Simulation summary

[r2SCAN] ZrTaSi (No. 62): states at the Fermi level = 0.53 per eV per atom
[r2SCAN] SrPd2Al (No. 194): states at the Fermi level = 0.42 per eV per atom
[r2SCAN] Ag7TeSe3 (No. 8): states at the Fermi level = 0.52 per eV per atom
[r2SCAN] MgPdIn4 (No. 63): states at the Fermi level = 0.25 per eV per atom
[r2SCAN] Sr2Mg2Zn3 (C2/m): states at the Fermi level = 0.44 per eV per atom
[r2SCAN] La3AuIn3Ge2 (No. 189): states at the Fermi level = 0.58 per eV per atom
[r2SCAN] Nb14RhPt (No. 65): states at the Fermi level = 0.82 per eV per atom
[r2SCAN] MnFePd6 (No. 123): states at the Fermi level = 0.65 per eV per atom
[r2SCAN] CuAuAl (No. 12): states at the Fermi level = 0.27 per eV per atom
[r2SCAN] CoIrSi (No. 62): states at the Fermi level = 0.47 per eV per atom
[r2SCAN] Y2W4Ni3C3 (No. 15): states at the Fermi level = 0.58 per eV per atom
[r2SCAN] ordered Zr0.25Ti0.75 (No. 25): states at the Fermi level = 0.88 per eV per atom
[r2SCAN] NiPt5Zn2 (No. 55): states at the Fermi level = 0.71 per eV per atom
[r2SCAN+rVV10] Y8BTe4S3 (No. 166): states at the Fermi level = 0.29 per eV per atom
[r2SCAN] MgHfPd4Zn2 (No. 123): states at the Fermi level = 0.43 per eV per atom
[r2SCAN] BaAg2AuZn (Imm2): states at the Fermi level = 0.49 per eV per atom
[r2SCAN] Ti5AuSn3 (Ima2): states at the Fermi level = 0.68 per eV per atom
[r2SCAN] Ca2Ni4Ge3Sb (No. 115): states at the Fermi level = 0.50 per eV per atom
[r2SCAN] Sc2Fe3Co (No. 166): states at the Fermi level = 0.32 per eV per atom
[r2SCAN] Y3Mg3RhPtCu (No. 174): states at the Fermi level = 0.76 per eV per atom
[r2SCAN+rVV10] Ba2Sn2As2P (C2/m): states at the Fermi level = 0.17 per eV per atom
[r2SCAN+rVV10] Ca2Ni (No. 12): states at the Fermi level = 0.58 per eV per atom
[r2SCAN] Ca2Ni4PdAs3 (No. 115): states at the Fermi level = 0.68 per eV per atom
[r2SCAN] AgMnS2 (No. 12): states at the Fermi level = 0.22 per eV per atom
[r2SCAN] HoRu4B4 (No. 142): states at the Fermi level = 0.77 per eV per atom
[r2SCAN] Hf4ZnC2As (P-6m2): states at the Fermi level = 0.52 per eV per atom
[r2SCAN] Ti4Cr2In3C3 (No. 15): states at the Fermi level = 0.40 per eV per atom
[r2SCAN] Ti5MnRh4 (No. 123): states at the Fermi level = 0.48 per eV per atom
[r2SCAN] Ca2Zn3 (Cmcm): states at the Fermi level = 0.68 per eV per atom
[r2SCAN] EuRuGe (No. 129): states at the Fermi level = 0.62 per eV per atom
[r2SCAN] Yb2Pd6In13 (No. 12): states at the Fermi level = 0.34 per eV per atom
[r2SCAN] Tl (Im-3m): states at the Fermi level = 0.44 per eV per atom